DFT results

Q: What does r2SCAN+rVV10 give for rhombohedral Cu1 Na3 Se2 (#167)?
A: The mean electron effective mass is 0.34 m_e.

Task: estimate the r²SCAN result for cubic Al1 Mo1 Ti2 (#225).
Answer: formation energy -0.4 eV/atom

Task: estimate the GGA-PBEsol result for tin at the titanium position (Sn<sub>Ti</sub>) in monoclinic O3 Ru1 Ti1 (#11) (1 in 8).
Answer: computed widest gap near the Fermi level 0.710 eV and computed gap between filled and empty levels 0.710 eV

Task: estimate the r²SCAN result for tetragonal Se7 Te1 Zn8 (#115).
Answer: net magnetic moment 0.0 μB/atom

Q: What does r²SCAN give for orthorhombic C1 N4 Si2 (#41) (+0.75% shear strain between [001] and [100])?
A: The static dielectric constant is 6.

Task: estimate the PBEsol+SOC result for tetragonal Pd4 W1 (#139) (remark: doubtful).
Answer: density of states within about 0.2 eV of the Fermi level 1.027 states/eV per atom

Task: estimate the AFQMC on cohesion (with the RPA's size correction) result for cubic silicon tetrafluoride (#216).
Answer: cohesive energy by AFQMC 4.99 eV per atom and share of the cohesive energy that comes from correlation 26.1 %

Task: estimate the a fit to the RPA's screening (on r2SCAN's bands) result for monoclinic Ga1 O3 Si1 (#15).
Answer: inverse range of the screening 1.40 Å⁻¹

Q: What does r2SCAN+rVV10 give for tetragonal As2 Mn5 Pt1 (#129)?
A: The volume is 15 Å³/atom.

Q: What does r²SCAN give for tetragonal Mn2 Sc1 Si2 Y1 (#99)?
A: The mean Bader charge (Y) is 1.54 e, the mean Bader charge (Sc) is 1.47 e, the mean Bader charge (Mn) is 0.26 e and the mean Bader charge (Si) is -1.76 e.

Q: What does r2SCAN with HSE06 band edges give for Ga vacancy in CuPt-ordered InGaP2 (R3m)?
A: The unpaired electrons (charge +1) is 0.00, the unpaired electrons (charge 0) is 1, the unpaired electrons (charge -1) is 0.00 and the unpaired electrons (charge -3) is 0.00.

Task: estimate the r2SCAN+U+rVV10 result for KNiCoCl6 (P312).
Answer: electron mass (in the ab plane) 16 m_e and electron mass (along c) 14 m_e

Task: estimate the HSE result for AgYS2 (R3m).
Answer: computed band gap 2.7 eV

Task: estimate the r²SCAN result for the orthorhombic perovskite YGaO<sub>3</sub> (001) surface (terminated by O over 2 O and Y).
Answer: surface energy 1.6 J/m2

Q: What does r2SCAN + spin-orbit coupling give for Ruddlesden–Popper Sr<sub>4</sub>Ti<sub>3</sub>O<sub>10</sub>?
A: The valence spin splitting is 0.00 meV, the valence spin splitting coefficient α is 0.00 eV Å, the conduction spin splitting is 0.00 meV and the conduction spin splitting coefficient α is 0.00 eV Å.

Task: estimate the r²SCAN result for wurtzite MgSe (P63mc).
Answer: lowest optical phonon at the zone centre (negative if imaginary) 60.67 cm⁻¹, mean lattice thermal conductivity at 300 K 25.22 W/(m K), lattice thermal conductivity across the c axis at 300 K 23.98 W/(m K), lattice thermal conductivity along the c axis at 300 K 27.69 W/(m K) and mean lattice thermal conductivity at 300 K with a single isotope of each element 27.96 W/(m K)